DFT results

When SnGeCl2F2 (P21, monoclinic) is calculated with r²SCAN+rVV10, the energy of formation is -1.72 eV per atom.

As measured, MgTl (Pm-3m) has a formation enthalpy of -12 kcal/mol, or -0.26 eV/atom (298 K). We ran r²SCAN on B2 MgTl (Pm-3m, cubic) and found that its energy of formation is -0.03 eV per atom.